First-principles data

formula	theory	remark	acceptor transition level relative to the VBM [eV]
crystal of GeO2 with aluminum doping of 10^18 per cm³, thermally annealed at 700 °C following 700 °C growth at anion share 1 under hydrogen at 10^0 bar	HSE with 33% exact exchange	hydrogen from H2 or its compound with the anion, whichever gives it the lower chemical potential	0.692
CuGaSe2 doped to 10^20.7 cm⁻³ with zinc and prepared at a growth temperature of 950 °C, a copper share of 1 and an anion share of 1	HSE (33% exact exchange)	-	0.0408